{"formula": "HfZrO₄", "sg": "Pc", "case": "substitutional Al on the Zr site (AlZr), ordered alloy structure", "xc": "HSE06", "remark": "the host may rearrange around Al_Zr(+1)", "net spin moment at charge +1 [Bohr magnetons]": 2}